rhombohedral Ba3O9Sc4 (space group R-3m), Sc-on-Ba antisite, multiplicity 6, Wyckoff letter c, fractional position 0, 0, 0.42
functional: hybrid DFT (HSE06)
transition level above valence band (+1/0): 4.08 eV
transition level below conduction band (+1/0): 0.87 eV
transition level above valence band (0/-1): 4.68 eV
transition level below conduction band (0/-1): 0.28 eV

tetragonal AgInMg2S4 (space group I-42m), S-site vacancy
functional: hybrid DFT (HSE06)
remark: further charges may be stable
transition level above valence band (+2/0): 1.20 eV
transition level below conduction band (+2/0): 1.62 eV

α-quartz silicon dioxide, N dopant on an O site neighboring a N dopant on an O site
functional: PBE0
remark: the host may rearrange around N_O–N_O(0); N_O–N_O(0) may not be converged
transition level above valence band (+1/0): 2.80 eV
transition level above valence band (0/-1): 5.00 eV

C16H12K2O6 (space group P21/c), F on O's site, site 4e at 0.08 0.66 0.32
functional: hybrid DFT (HSE06)
transition level above valence band (+1/0): 2.84 eV
transition level below conduction band (+1/0): 1.87 eV

wurtzite aluminum nitride (space group P6_3mc), O dopant on a N site neighboring a Li dopant on an Al site
functional: hybrid DFT (HSE06)
transition level above valence band (+1/0): 0.53 eV
transition level below conduction band (+1/0): 5.07 eV
transition level above valence band (0/-1): 1.23 eV
transition level below conduction band (0/-1): 4.36 eV

rhombohedral BiSbTe3 (space group R3m), Te-on-Sb antisite
functional: r2SCAN+rVV10 with HSE06 band edges
transition level above valence band (+1/0): 0.45 eV
transition level below conduction band (+1/0): 0.19 eV
transition level above valence band (0/-1): 0.45 eV
transition level below conduction band (0/-1): 0.19 eV

orthorhombic MgSb2Sr2 (space group Cmc2_1), Sr-site vacancy, Wyckoff site 4a, x = 0, y = 0.03, z = 0
functional: r2SCAN+rVV10 with HSE06 band edges
transition level above valence band (0/-1): 0.05 eV
transition level below conduction band (0/-1): 1.32 eV
transition level above valence band (-1/-2): 0.18 eV
transition level below conduction band (-1/-2): 1.18 eV

ZnAlPSe (space group R3m), P vacancy
functional: r2SCAN with HSE06 band edges
remark: further charges may be stable
transition level above valence band (+3/+1): 0.67 eV
transition level below conduction band (+3/+1): 2.24 eV
transition level above valence band (+1/0): 1.48 eV
transition level below conduction band (+1/0): 1.43 eV
transition level above valence band (0/-1): 1.67 eV
transition level below conduction band (0/-1): 1.24 eV

cubic spinel zinc indate, In self-interstitial
functional: DD-RSH-CAM
remark: further charges may be stable
transition level above valence band (+3/+2): 3.94 eV
transition level below conduction band (+3/+2): 0.24 eV
transition level above valence band (+2/+1): 4.07 eV
transition level below conduction band (+2/+1): 0.11 eV
transition level above valence band (+1/0): 4.15 eV
transition level below conduction band (+1/0): 0.03 eV

Janus SSeSn (space group P3m1), Al dopant on a Sn site
functional: DD-RSH-CAM
transition level above valence band (+1/0): 0.64 eV
transition level below conduction band (+1/0): 1.23 eV
transition level above valence band (0/-1): 0.71 eV
transition level below conduction band (0/-1): 1.16 eV

perovskite lanthanum scandate, Sc-site vacancy
functional: r2SCAN with HSE06 band edges
transition level above valence band (+3/+2): 0.56 eV
transition level below conduction band (+3/+2): 5.28 eV
transition level above valence band (+2/+1): 0.82 eV
transition level below conduction band (+2/+1): 5.02 eV
transition level above valence band (+1/-3): 1.23 eV
transition level below conduction band (+1/-3): 4.62 eV

m-hafnia, Hf-site vacancy neighboring a Nb dopant on a Hf site
functional: PBE0
remark: Nb_Hf–v_Hf(-4) may not be converged; Nb_Hf–v_Hf can rearrange into a lower defect
transition level above valence band (-3/-4): 5.20 eV

monoclinic Ba2Ga2MgP4 (space group C2/m), Mg-on-Ga antisite
functional: hybrid DFT (HSE06)
transition level above valence band (+1/-1): 0.59 eV
transition level below conduction band (+1/-1): 0.33 eV

La2Cu2O2TeS (space group P4mm), interstitial H
functional: hybrid DFT (HSE06)
transition level above valence band (+1/-1): 0.75 eV
transition level below conduction band (+1/-1): 1.56 eV

high-temperature clinoenstatite (MgSiO3) (space group C2/c), Ce on Mg's site, site 4e at 0 0.74 0.25
functional: hybrid DFT (HSE06)
remark: further charges may be stable
transition level above valence band (+2/+1): 1.50 eV
transition level below conduction band (+2/+1): 5.08 eV
transition level above valence band (+1/0): 6.51 eV
transition level below conduction band (+1/0): 0.07 eV

rhombohedral InS6ScY2 (space group R3), Y-site vacancy, Wyckoff site 3a, x = 0, y = 0, z = 0.5
functional: hybrid DFT (HSE06)
remark: further charges may be stable
transition level above valence band (+3/+1): 0.69 eV
transition level below conduction band (+3/+1): 1.95 eV
transition level above valence band (+1/-3): 1.36 eV
transition level below conduction band (+1/-3): 1.29 eV

monoclinic I2OTa (space group C2/m), S dopant on an O site
functional: hybrid DFT (HSE06)
transition level above valence band (0/-1): 1.65 eV
transition level below conduction band (0/-1): 0.03 eV

columbite-type zinc metavanadate, Mo dopant on a vanadium site
functional: DD-RSH-CAM
remark: further charges may be stable
transition level above valence band (+1/0): 2.42 eV
transition level below conduction band (+1/0): 1.78 eV

ferroelectric LiTaO3 (space group R3c), Li on Ta's site
functional: r2SCAN with HSE06 band edges
transition level above valence band (0/-4): 1.94 eV
transition level below conduction band (0/-4): 3.45 eV

trigonal potassium tellurite (space group P-3), O self-interstitial
functional: hybrid DFT (HSE06)
remark: further charges may be stable
transition level above valence band (0/-1): 3.22 eV
transition level below conduction band (0/-1): 1.54 eV
transition level above valence band (-1/-2): 3.28 eV
transition level below conduction band (-1/-2): 1.48 eV

Sb2Te3 (space group C2/m), Sb vacancy, site 4i at 0.02 0 0.29
functional: r2SCAN+rVV10 with HSE06 band edges
transition level above valence band (+1/-1): 0.18 eV
transition level below conduction band (+1/-1): 0.33 eV
transition level above valence band (-1/-3): 0.21 eV
transition level below conduction band (-1/-3): 0.31 eV

monoclinic C9H7NO4Zn (space group C2/c), N-site vacancy
functional: DD-RSH-CAM
transition level above valence band (+1/0): 1.54 eV
transition level below conduction band (+1/0): 4.85 eV
transition level above valence band (0/-1): 4.26 eV
transition level below conduction band (0/-1): 2.13 eV

cubic ordered Ga0.25Al0.75Sb (space group P-43m), Al self-interstitial
functional: hybrid DFT (HSE06)
remark: further charges may be stable
transition level above valence band (+1/0): 1.11 eV
transition level below conduction band (+1/0): 0.01 eV

RbHSO4 (space group Pc), H vacancy, site 2a at 0.0 0.43 0.3
functional: r2SCAN with HSE06 band edges
remark: further charges may be stable
transition level above valence band (0/-1): 3.05 eV
transition level below conduction band (0/-1): 4.32 eV